{"formula": "CsCo2S2", "sg": "I4/mmm", "xc": "r2SCAN", "unit-cell volume [Å³]": 208.0, "number of atoms in the cell": 10}